First-principles data

r²SCAN+U gives Eu2VO4 (space group C2/m) a total moment μ_tot of 15.00 μB per formula unit.
DFT-r2SCAN gives Sr6LaPd17 (space group R3m) a magnetic moment of 0.00 μB/formula unit.
r²SCAN+rVV10 gives RbGd2GaS5 (space group I4/mcm) a net moment per formula unit of 0.00 μB.
DFT-PBE predicts that VFeN2 (space group P-4m2) (remark: another spin order may be lower) has a total spin moment of 0.55 μB/formula unit.
r²SCAN+U predicts that Sr7CrTa4V4O24 (space group Pc) has a total spin moment of 0.00 μB/formula unit.
r²SCAN+rVV10 predicts that Bi5CuS8 (space group C2) has a magnetic moment of 0.00 μB/formula unit.
rVV10 gives SnReTe4 (space group C2/m) (remark: another spin order may be lower) a total spin moment per formula unit of 0.83 μB.
DFT-r2SCAN predicts that RbBi2F7 (space group P1) has a magnetic moment of 0.00 μB/formula unit.
rev-vdW-DF2 predicts that B2 YIr (space group Pm-3m) has a total spin moment per formula unit of 0.00 μB.
DFT-PBEsol gives CoNiSi4 (space group P4/mmm) a magnetic moment of 0.00 μB per formula unit.
r²SCAN+U predicts that CaV2O4 (space group P21/c) has a net magnetic moment of 0.00 μB/formula unit.
DFT-r2SCAN predicts that Cr8Se13 (space group P-1) has a total magnetic moment of 22.13 μB per formula unit.
r²SCAN+U+rVV10 gives BiCuNi2O6 (space group Pnma) a magnetic moment of 0.00 μB/formula unit.
DFT-PBEsol gives MnSe (space group P63/mmc) (remark: not the ground state) a net moment per formula unit of 3.85 μB.
DFT-r2SCAN predicts that Mg3Ag4In (space group R-3m) has a total magnetic moment of 0.00 μB/formula unit.
DFT-r2SCAN predicts that SrLaMgTaO6 (space group Pc) has a net moment of 0.00 μB/formula unit.
DFT (LDA) gives CrAu2 (space group Fmmm) a net magnetic moment of 0.00 μB per formula unit.
r²SCAN+U gives BaLaCoPdO6 (space group R-3) (remark: the magnetic order is undecided) a total spin moment of 2.0 μB per formula unit.
r²SCAN+U predicts that NiMn2O4 (space group Cmc21) has a net magnetic moment per f.u. of 0.00 μ_B.
optPBE-vdW predicts that Zn2Ni12CuAg (space group Cmmm) (remark: another spin order may be lower) has a magnetic moment of 4.57 μB/formula unit.
DFT-r2SCAN gives LaPdAs (space group I41md) a total magnetic moment of 0.00 μB per formula unit.
DFT-r2SCAN predicts that Ba3FeWN5 (space group P21) has a total magnetic moment per formula unit of 0.00 μB.
r²SCAN+rVV10 predicts that AgTmTe2 (space group P-3m1) (remark: 4f moments left out) has a magnetic moment of 0.00 μB per formula unit.
LDA+U predicts that Na3CrO4 (space group I-42m) has a net magnetic moment of 1.00 μB per formula unit.
r²SCAN+rVV10 predicts that CdTh(AsO4)2 (space group I-4m2) has a net magnetic moment per f.u. of 0.00 μ_B.
r²SCAN+rVV10 gives Ag3Ga2P3 (space group P1) a net magnetic moment of 0.00 μB per formula unit.
r²SCAN+rVV10 predicts that SnMoCl4 (space group P2/m) (remark: another spin order may be lower) has a magnetic moment per formula unit of 2.35 μB.
AM05 predicts that NiCo2HfO6 (space group R3) (remark: another spin order may be lower) has a total spin moment of 2.0 μB per formula unit.
r²SCAN+rVV10 predicts that La6Ge2PN (space group P21/c) has a magnetic moment per formula unit of 3.94 μB.
r²SCAN+rVV10 predicts that PdPt3Sn4S4 (space group P1) has a net magnetic moment of 0.00 μB/formula unit.
DFT (LDA) gives Ta3NbCo8 (space group P3m1) a magnetic moment of 0.00 μB/formula unit.
DFT-r2SCAN gives Zr3In2B4 (space group P-3m1) a total spin moment per formula unit of 0.00 μB.